Formula; Symmetry; System; Method; Defect PL peak position [eV]; Classical capture barrier [eV]
Y3ScO6; No. 206; P_O defect; r²SCAN, against HSE06's band edges; 2.42; 1.63